First-principles data

Calculations on Bi2Ni4Ti3Sb2 (I-42m) (evaluated at temperature T = 600 K) with r²SCAN yield a phononic part of the thermal conductivity for heat flow along the crystallographic a axis of 4.0 W m⁻¹ K⁻¹, a lattice contribution to the b-axis thermal conductivity of 4.0 W m⁻¹ K⁻¹ and a lattice part of the thermal conductivity along c of 3.7 W m⁻¹ K⁻¹.
Calculations on RbMg4Sb3 (P4/mmm) (at 300 K) with r2SCAN+rVV10 yield a lattice thermal conductivity of 1.9 W m⁻¹ K⁻¹, a lattice thermal conductivity κ_l in the absence of isotopic disorder of 2.0 W m⁻¹ K⁻¹, a κ_L at 100 nm grain size of 1.5 W m⁻¹ K⁻¹, a lattice thermal diffusivity α_L of 1.5 mm²/s, a C_V per unit volume of 1.28 MJ/(m³ K) and an anharmonic phonon linewidth as a percentage of phonon frequency (weighted by heat capacity) of 2.1.
Calculations on AgH3C5O3S (P-1) (at 300 K) with r²SCAN yield a lattice part of the thermal conductivity along c of 1.2 W m⁻¹ K⁻¹.
Calculations on VPrO4 (I41/amd) (evaluated at temperature T = 300 K) with r²SCAN yield a lattice thermal conductivity of 9.3 W m⁻¹ K⁻¹, a lattice thermal conductivity κ_l in the absence of isotopic disorder of 9.4 W m⁻¹ K⁻¹, a κ_L at 100 nm grain size of 6.1 W m⁻¹ K⁻¹, a lattice thermal diffusivity α_L of 4.5 mm²/s, a C_V per unit volume of 2.09 MJ/(m³ K) and an anharmonic phonon linewidth as a percentage of phonon frequency (weighted by heat capacity) of 2.0.